Calculated properties

Al2RuCu (space group Fm-3m, no. 225)
functional: HSE06
volume of the conventional unit cell (Z = 4): 209.7 Å³

Cs3RbCl4 (space group Im-3m)
functional: vdW-DF-cx
volume of the conventional unit cell: 508.9 Å³
number of formula units Z: 2

TaReS2Te2 (space group P3m1, no. 156)
functional: r²SCAN+D3(BJ)
volume of the conventional unit cell (6 atoms): 132.4 Å³
volume per atom: 22.06 Å³

ordered PbS0.5Se0.5 (space group P4/mmm, no. 123)
functional: LAK
volume of the conventional unit cell (4 atoms): 118.9 Å³

ZrH (space group P42/m)
functional: r2SCAN
volume of the conventional unit cell (16 atoms): 199.5 Å³

CuInSSe (space group Cc, no. 9)
functional: MACE-MPA-0+D3(BJ) (machine-learned potential)
volume of the conventional unit cell (16 atoms): 362.8 Å³

Cd5ZnS4Te2 (space group P3m1, no. 156)
functional: HISS
volume of the conventional unit cell: 325.5 Å³
number of formula units Z: 1

barite-type CaSO4 (space group Pnma, no. 62)
functional: r2SCAN
volume of the conventional unit cell: 282.5 Å³
number of atoms in the cell: 24
volume per atom: 11.77 Å³